Simulation summary

amorphous As22Ge21Se51S6 by r2SCAN+rVV10 (remark: a learned potential made the glass; its conductivities tend to be high) => Cahill-Pohl minimum thermal conductivity at 300 K 0.28 W/m·K, Cahill–Pohl κ_min in the high-temperature limit 0.29 W/m·K, speed of sound (longitudinal) 2.36 km/s, shear wave velocity 1.27 km/s
amorphous (SiO2)0.788(Al2O3)0.079(Y2O3)0.079(B2O3)0.055 by r2SCAN+rVV10 (remark: a learned potential made the glass) => Cahill-Pohl minimum thermal conductivity at 300 K 0.99 W/m·K, Cahill–Pohl κ_min in the high-temperature limit 1.1 W/m·K, speed of sound (longitudinal) 5.41 km/s, shear wave velocity 3.10 km/s
amorphous Ge34Ga24Se42 by r2SCAN+rVV10 (remark: a learned potential made the glass; its conductivities tend to be high) => Cahill-Pohl minimum thermal conductivity at 300 K 0.47 W/m·K, Cahill–Pohl κ_min in the high-temperature limit 0.49 W/m·K, speed of sound (longitudinal) 3.50 km/s, shear wave velocity 1.99 km/s
amorphous Sb23Se77 (at.%) by r2SCAN+rVV10 (remark: a learned potential made the glass; its conductivities tend to be high) => Cahill-Pohl minimum thermal conductivity at 300 K 0.26 W/m·K, Cahill–Pohl κ_min in the high-temperature limit 0.26 W/m·K, speed of sound (longitudinal) 2.20 km/s, shear wave velocity 1.19 km/s